First-principles data

1. rhombohedral In$_{3}$SrBa$_{2}$Si$_{3}$H$_{3}$ [R3]: HSE12 theoretical smallest direct gap 1.708 eV, median energy of the optical transitions 3.562 eV
2. tetragonal LiRbS [P4/nmm]: HSE06 theoretical band gap 3.84 eV
3. tetragonal GaBe$_{2}$CuS$_{4}$ [I$\bar{4}$2m]: r2SCAN density-of-states mass of the electrons 0.58 mₑ, density-of-states mass of the holes 2.43 mₑ, electrons' least distance to the next band, among the states near their edge 0.11 eV, electron mass in the lightest direction 0.60 mₑ, electron mass in the heaviest direction 0.65 mₑ, distance from the electrons' edge to the other spin's 0.00 eV
4. tetragonal BeCdTe$_{2}$ [I$\bar{4}$2d]: HSE06+D3 theoretical least direct gap 2.67 eV, theoretical band gap with spin-orbit coupling 2.35 eV, density 5.89 g/cm³, energy above competing phases 18 meV/atom
5. ScWN3 [P21/m], at 600 K: r2SCAN median speed (heat carriers along the best direction) 2.6 km/s, median lifetime (heat carriers along the best direction) 3.8 ps
6. rhombohedral Al$_{3}$Ba$_{3}$P$_{5}$ [R$\bar{3}$c]: r²SCAN+rVV10 gap slope with pressure -27.0 meV/GPa, theoretical gap slope with log volume 1.22 eV, theoretical least direct gap slope with log volume 0.84 eV, hydrostatic bulk modulus 45.2 GPa
7. Zr5CS5 [C2/m]: r2SCAN bulk modulus 106 GPa
8. B2 AuGd: r2SCAN bulk modulus 89 GPa
9. rhombohedral ScBi$_{3}$O$_{6}$ [R$\bar{3}$], native O interstitial, at the allowed chemical potentials that minimize its formation energy: r²SCAN with HSE06 band edges (remark: further charges may be stable) formation energy with Fermi level at valence band top (charge 0) 1.78 eV, formation energy with Fermi level at valence band top (charge -2) 3.95 eV
10. orthorhombic PdRb$_{3}$O$_{2}$ [Pnnm]: HSE06 sizes of the largest moments within atomic spheres (Pd) 0.51 μB, sizes of the largest moments within atomic spheres (O) 0.21 μB
11. tetragonal MnNb$_{2}$B$_{2}$ [P4/mbm]: r2SCAN density 7.57 g/cm³
12. YCuOSe [P4/nmm], at 10 GPa: LDA lowest optical phonon at the zone centre (negative if imaginary) 95.46 cm⁻¹, mean electronic relative permittivity 8.326, long-wavelength refractive index (mean over directions) 2.886, birefringence (extraordinary less ordinary index) -0.203
13. tetragonal Au$_{2}$Ta$_{3}$ [I4/mmm]: HSE06 density of states within about 0.4 eV of the Fermi level 0.455 states/eV per atom
14. monoclinic C$_{2}$H$_{8}$Cl$_{6}$CuNZr [P2$_{1}$/c]: r²SCAN+rVV10 energy above hull 39 meV/atom, cohesive energy 3.90 eV/atom, density 2.46 g/cm³
15. orthorhombic Al$_{4}$ZnBa$_{3}$ [Pmmn]: r2SCAN reflectance (450 nm) 49 %, reflectance (550 nm) 52 %, reflectance (633 nm) 51 %, reflectance (650 nm) 52 %
16. LiNbRhTl [F-43m]: vdW-DF-C09 formation energy -0.14 eV/atom
17. triclinic Sc$_{2}$CuNaCl$_{8}$ [P$\bar{1}$]: r²SCAN+rVV10 shifted to the HSE06 gap refractive index at long wavelengths 1.83, electronic permittivity 3.33, refractive index at 589 nm 1.88, birefringence at long wavelengths 0.138, birefringence at 589 nm 0.197, onset of direct absorption at 1 per μm 3.10 eV
18. orthorhombic CrMnSb$_{2}$O$_{8}$ [Cmmm], at 300 kelvin: r²SCAN+U median free path (heat carriers) 49 nm, median speed (heat carriers) 3.8 km/s, median lifetime (heat carriers) 13 ps
19. orthorhombic VKHFI$_{2}$ [Pmmm]: PBEsol magnetic moment 0.33 μB/atom
20. rhombohedral InZnPS [R3m], N at the S position, at the allowed chemical potentials that minimize its formation energy: r²SCAN with HSE06 band edges formation energy with Fermi level in mid gap 1.62 eV
21. CoAsS [Pca21]: r2SCAN electron mass (along b) 2.2 m_e, electron mass (along a) 2.5 m_e, electron mass (along c) 2.8 m_e
22. orthorhombic Zn$_{5}$PdSc$_{6}$ [Cmmm]: r2SCAN states at the Fermi level per eV per atom of its element (Sc 3d) 0.98, states at the Fermi level per eV per atom of its element (Pd 4d) 0.13, states at the Fermi level per eV per atom of its element (Zn 3d) 0.017
23. monoclinic AuLiF$_{4}$ [C2/c]: r2SCAN isochoric specific heat at 298 K 0.439 J/(g K)
24. ZrHfO$_{4}$ [Pc], Al at the Zr position paired with Sc at the Hf position, ordered arrangement of the alloy atoms: HSE06 (remark: Al_Zr–Sc_Hf can rearrange into a lower defect) metastable transition level above valence band (-1/-2) 1.29 eV, metastable transition level below conduction band (-1/-2) 4.29 eV
25. cubic CdMg$_{3}$Te$_{4}$ [P$\bar{4}$3m], n-type carriers: HSE06+SOC Seebeck coefficient at 300 K (doping 1e+18 per cm³) -272 μV/K, Seebeck coefficient at 300 K (doping 1e+19 per cm³) -106 μV/K, Seebeck coefficient at 300 K (doping 1e+20 per cm³) -40 μV/K
26. TlCuZrTeS2 [Cmcm]: r²SCAN+rVV10 states at the Fermi level 0.070 per eV per atom
27. CaY3Ir [P21/m]: r2SCAN mean Bader charge (Ca) 1.05 e, mean Bader charge (Y) 0.69 e, mean Bader charge (Ir) -3.10 e
28. LiGaH3 [P21/c]: r²SCAN+SOC valence spin splitting 0.00 meV, valence spin splitting coefficient α 0.00 eV Å, conduction spin splitting 0.00 meV, conduction spin splitting coefficient α 0.00 eV Å
29. Ti$_{3}$C$_{2}$Cl$_{2}$/ML tungsten diselenide junction: r²SCAN+rVV10 unrelaxed work of separation 0.272 J/m², spacing 3.45 Å, work function of the contact 4.52 eV, change of vacuum level on adding the sheet 0.0777 eV
30. orthorhombic HfSb [Cmcm]: rev-vdW-DF2 magnetic moment 0.00 μB/atom
31. tetragonal MnHg$_{4}$Se$_{5}$ [I$\bar{4}$]: r²SCAN+rVV10 sizes of spin moments (with spin-orbit coupling, Mn) 4.23 μB
32. tetragonal Ga$_{2}$CoTi$_{2}$ [I4$_{1}$/amd]: r2SCAN absorption of a small sphere in water (400 to 700 nm) 11 μm²/μm³, absorption of a small sphere in water (700 to 1350 nm) 3.0 μm²/μm³